compound, space group, theory, remark, result
Mg3CdMn2O6, "Cm, no. 8", GGA-PBEsol, -, volume of the conventional unit cell 309.2 Å³; number of formula units Z 2
Ca2Cu3Zn14, R-3m, r²SCAN, -, "volume of the conventional unit cell (hexagonal axes, 57 atoms) 869.2 Å³"
YPtZnAl2, I4mm, r²SCAN+SOC, -, volume of the conventional unit cell (Z = 2) 184.2 Å³
hexagonal Ta2N, "P-31m, no. 162", GGA-PBEsol, -, unit cell volume 117.9 Å³; number of atoms in the cell 9
Au2Pd3Sn2, "C2/m, no. 12", GGA-PBEsol, -, unit cell volume 239.1 Å³; number of atoms in the cell 14
AgCr4NiTe8, "F-43m, no. 216", r²SCAN, doubtful, volume of the conventional unit cell (56 atoms) 1447 Å³
HfTaNbN3, "P3m1, no. 156", GGA-PBE, -, cell volume 66.92 Å³; number of formula units Z 1; volume per atom 11.15 Å³
ordered Cd0.6Zn0.4Se0.8Te0.2, "Cm, no. 8", HISS, -, unit cell volume 543.2 Å³; number of atoms in the cell 20
Ba2Zn3InAl4, P-4m2, r²SCAN, -, cell volume V (Z = 1) 233.2 Å³
Au2Cu2SnBi, Fmm2, GGA-PBEsol, -, volume of the conventional unit cell (24 atoms) 449.4 Å³; volume per atom 18.72 Å³
In3NAs2, "P3m1, no. 156", GGA-PBEsol, -, volume of the conventional unit cell (6 atoms) 141.5 Å³
K6NCl3, "Fm-3m, no. 225", PET-MAD-S 1.6 (machine-learned potential), -, volume of the unit cell 1417 Å³; number of formula units Z 4